First-principles data

CaBe2N2 (space group I4/mcm) by r2SCAN -> Cv(50 K) 6.5 J/(mol K), Cv(100 K) 26.0 J/(mol K), Cv(200 K) 55.0 J/(mol K), Cv(298 K) 75.5 J/(mol K), Cv(600 K) 106.0 J/(mol K), Cv(1000 K) 117.0 J/(mol K)
Rb6HgS4 (space group P63mc) by r2SCAN+rVV10 -> Cv(50 K) 144 J/(mol K), Cv(100 K) 219 J/(mol K), Cv(200 K) 257 J/(mol K), Cv(298 K) 266 J/(mol K), Cv(600 K) 273 J/(mol K), Cv(1000 K) 274 J/(mol K)
Y4Co2In5 (space group P2/m, #10) by r2SCAN -> energy above hull (E_hull) 70 meV/atom, cohesion energy 3.89 eV per atom, D(EF) 0.52 per eV per atom, bare Sommerfeld coefficient 13.5 mJ/(mol K²), mass per unit volume 6.71 g/cm3
Co2Sn3 (space group P63/mmc, #194) by r2SCAN -> energy above hull (E_hull) 89 meV/atom, cohesion energy 3.76 eV per atom, D(EF) 0.34 per eV per atom, bare Sommerfeld coefficient 3.95 mJ/(mol K²), mass per unit volume 8.35 g/cm3, formation energy with SOC 0.091 eV per atom